First-principles data

Within r2SCAN+SOC, MoNbS4 [Pmmn] (on the lattice of MoReS4) is found to have a density of states within about 0.4 eV of the Fermi level of 0.492 states/eV per atom.